According to PET-OMat-S (machine-learned potential), MgCN2 in R-3m (-3% uniaxial strain along [0001]) has a strain energy Es of 9.982 meV atom⁻¹ and a σ (uniaxial, tension positive) of -9.308 GPa.
At the r2SCAN+rVV10 level, the hexagonal Nb4AlC3(0001)/cubic MnSe(100) interface shows a shortest nearest-neighbour distance across the interface of 2.73 Å and an interface dipole potential of 1.18 eV.
At the HSE level, RaSr(O2)2 in #12 shows a calculated band-gap energy of 4.47 eV.
At the r²SCAN level, Lu3Pt4 in R-3 shows an absorption cross section per particle volume (C_abs/V) for a small sphere immersed in water, 400 to 700 nm of 17 μm²/μm³ and an absorption cross section per particle volume (C_abs/V) for a small sphere immersed in water, 700 to 1350 nm of 4.6 μm²/μm³.
According to r²SCAN, BaH2 in Pnma (at 300 K) has a median free path of the heat carriers of 23 nm, a median vg of heat-carrying phonons of 1.7 km/s and a thermal-conductivity-weighted median phonon lifetime of 14 ps.
According to r²SCAN, α-FeSi2/c-BN(001) has an interfacial energy of 2.26 J/m².
According to r2SCAN+rVV10 with HSE06 band edges, Mo0.5W0.5S2 on GeI2 (remark: this method failed a lab check: barrier for holes) has a valence band discontinuity ΔEv (positive if higher in the bottom layer) of -0.203 eV.
As measured, B4C (R-3m) has a band gap of 2.0 eV (icosahedral). At the DD-r2SCANH level, rhombohedral tetraboron carbide (at the r2SCAN geometry) shows a calculated minimum direct band gap of 2.64 eV.
According to r²SCAN, Ti2MnCoPt2Ga2 in P-4m2 has an electronic density of states at the Fermi level N(EF) of 0.67 per eV per atom.
At the HSE12s level, NaLiCu2S2 in Imm2 shows a hole eff. mass (directional harmonic avg.) of 0.398 mₑ, a highest Γ-point phonon frequency of the simulation cell of 340.0 cm⁻¹ and an E_mix (ref. NaCuS and LiCuS, both P63/mmc) of 14.60 meV atom⁻¹.
According to r2SCAN+rVV10 with HSE06 band edges, an orthorhombic FeAl3Si2(001) contact on cubic SrTiO3(100) (remark: this method failed a lab check: a barrier's change between two metals on one substrate) has an electron barrier height of 0.160 eV and a hole barrier height of 3.18 eV.
At the r²SCAN level, Al2SbAs in #115 shows a n (E ⊥ c) of 3.048 and a nc of 3.082.
According to r2SCAN, with independent particles, Ru3Ir in #194 has an imaginary refractive index k of the film at 193 nm of 2.68, a film refractive index at 193 nm of 0.71 and a thickness needed to block 193 nm light to OD 3 of 42 nm.
According to GGA-PBEsol, RhPt3 in #47 has a room-temperature resistivity of 9.7 uOhm cm.
At the r2SCAN with HSE06 band edges level, a N antisite on the O site (N_O) in BaSi6ON8 in #44 (at the defect's most favorable μ limit) shows a formation energy E_f of the defect with charge +1 for a Fermi level at the top of the valence band of 1.98 eV, a formation energy E_f of the defect with charge 0 for a Fermi level at the top of the valence band of 1.80 eV and a formation energy E_f of the defect with charge -1 for a Fermi level at the top of the valence band of 3.41 eV.
According to DD-r2SCANH, SrSc2HfO6 in P-3m1 has a calculated minimum direct band gap of 5.954 eV.